Computed values

[DFT-r2SCAN] Mg2CdZnTe4 (I-42m), +1% biaxial strain in the (001) plane: CBM effective mass = 0.16 m_e
[r2SCAN+rVV10] K2CaYbP2 (No. 115): CBM effective mass = 0.64 m_e